{"compound": "zinc-blende InAs", "space_group": "F-43m", "method": "r2SCAN+rVV10", "E_surf of the energetically most favourable (001) termination [J/m2]": 0.865}